We ran r2SCAN on Al1 Cu2 Ta1 (P4/nmm, no. 129) and found that its net magnetic moment is 0.00 μB per formula unit.

When rock salt europium sulfide (Fm-3m, no. 225) is calculated with r2SCAN+rVV10, the magnetic moment is 6.99 μB per formula unit.

We ran r2SCAN+rVV10 on sodium selenide (Cmce, no. 64) and found that its net moment per formula unit is 0.00 μB.

When Bi1 O6 Sc1 Ti2 (I4mm, no. 107) is calculated with MS-B86bl (remark: another spin order may be lower), the total spin moment is 1.74 μB per formula unit.

When Ga1 N1 V2 (P6_3/mmc, no. 194) is calculated with r2SCAN, the magnetic moment per formula unit is 0.00 μB.

When B2 N4 Sr3 (P2_12_12_1, no. 19) is calculated with r2SCAN, the net moment per formula unit is 0.00 μB.

When Al1 S1 Sb1 Zn1 (R3m, no. 160) is calculated with r2SCAN+rVV10, the total spin moment per formula unit is 0.00 μB.

We ran PBE on Ag1 Co1 Cu1 In1 (P3m1, no. 156) (remark: another spin order may be lower) and found that its magnetic moment per formula unit is 1.52 μB.

When Ba3 C3 N10 O6 Si6 (P1, no. 1) is calculated with PBE0, the net magnetic moment is 0.00 μB/formula unit.

When Mo1 N2 Zn1 (P6_3/mmc, no. 194) is calculated with r2SCAN, the net moment per formula unit is 0.00 μB.

When Ca2 S4 Sn1 (Pmn2_1, no. 31) is calculated with r2SCAN+rVV10, the magnetic moment is 0.00 μB per formula unit.

We ran r2SCAN on Cr1 Pt3 (P6_3/mmc, no. 194) (remark: other calculations of this phase find no net moment) and found that its net moment per formula unit is 2.77 μB.

When Ag1 Br5 Pt1 (P-1, no. 2) is calculated with r2SCAN+rVV10, the total magnetic moment is 0.00 μB/formula unit.

When MnNiS2O8 (P-3m1) is calculated with TASK (remark: another spin order may be lower), the total spin moment is 7.00 μB/formula unit.

When Li1 Mg1 Pt2 (Fm-3m, no. 225) is calculated with r2SCAN, the magnetic moment is 0.00 μB/formula unit.

We ran Hartree-Fock on Mg1 O2 V1 (C2/m, no. 12) and found that its net magnetic moment is 0.00 μB/formula unit.